First-principles data

When Ba2Pd2TeSe (C2/m) is calculated with GAM, the conventional cell volume is 716.7 Å³, the number of formula units Z is 4 and the volume per atom is 29.86 Å³. We ran r2SCAN meta-GGA on In$_2$Ti$_2$O$_7$ (C2/m) and found that its conventional cell volume is 301.2 Å³ and its number of atoms in the cell is 22. When Ni3Pd (C2/m) is calculated with GGA-PBEsol, the conventional cell volume (16 atoms) is 184.4 Å³ and the volume per atom is 11.52 Å³. When Cu3AsSe2S2 (Cmm2) is calculated with AM05, the conventional cell volume is 312.2 Å³ and the number of atoms in the cell is 16. When Cu$_4$TeS$_3$ (Pmn2$_1$) is calculated with r²SCAN+rVV10, the conventional cell volume (16 atoms) is 297.6 Å³. When HgSO4 (Pmn21) is calculated with GGA-PBE, the conventional cell volume is 167.8 Å³ and the number of formula units Z is 2. When Y$_2$CdGe$_2$ (P4/mbm) is calculated with r2SCAN meta-GGA, the conventional cell volume is 223.7 Å³ and the number of atoms in the cell is 10. When C14 Be$_2$V is calculated with DFT-LDA, the conventional cell volume is 110.6 Å³ and the number of atoms in the cell is 12.